Compound & Symmetry & System & Functional & Remark & Result & experiment \\
\hline
L10 FePt & - & +1% [100] uniaxial strain & PET-OMat-S (machine-learned potential) & - & lowest zone-center optical phonon frequency (negative if imaginary) 154.4 cm-1 & - \\
InBi & P4/nmm & - & PBEsol+SOC & - & electrical resistivity along the a axis at 300 K 65 μΩ·cm; c-axis resistivity at 300 K 130 μΩ·cm & resistivity = 100 μΩ cm \\
Sc$_{2}$CuZn & P4/mmm & - & r²SCAN & metallic, and in good metals electrons carry most of the heat & B/G ratio 1.85; longitudinal sound velocity 5.46 km/s; transverse sound velocity 3.06 km/s; mean sound velocity v$_{m}$ 3.41 km/s; θ$_{Debye}$ 389 K; minimum phonon thermal conductivity 0.95 W/(m·K) & - \\
ZnInRhO$_{4}$ & Imma & T = 600 K & r²SCAN & - & phononic part of the thermal conductivity for heat flow along the crystallographic a axis 11 W/(m·K); lattice contribution to the b-axis thermal conductivity 9.0 W/(m·K); κ$_{L}$,c 9.1 W/(m·K) & - \\
RbNa$_{2}$Cd$_{2}$F$_{7}$ & I4/mmm & - & r²SCAN & - & conduction-band effective mass parallel to the ab plane 0.49 m0; m$_{e}$*[001] 0.54 m0 & - \\
BaSO$_{3}$ & Pm & - & r²SCAN & - & n for E ∥ (θ = 9° from z, φ = 0° from x) 1.695; n for E ∥ (θ = 81° from z, φ = 180° from x) 1.714; refractive index for light polarized along the b axis 1.735 & - \\
ordered Sn$_{0.5}$Si$_{0.5}$O$_{2}$ & P2/c & - & PBE0 & - & theoretical smallest direct gap 5.350 eV & - \\
CsK$_{2}$NpCl$_{6}$ & P2$_{1}$/c & - & r2SCAN+U & - & occupation n_5p per Cs atom 6.0; occupied Cs 5p band centre relative to the VBM -8.11 eV; occupation n_3p per K atom 6.0; occupied K 3p band centre relative to the VBM -13.54 eV; occupation n_6d per Np atom 1.7; occupation n_5f per Np atom 4.2 & - \\